Calculated properties

When TaMnAl (Cmcm, #63) is calculated with r2SCAN meta-GGA, the magnetisation μ0M in r2SCAN is 0.00 T.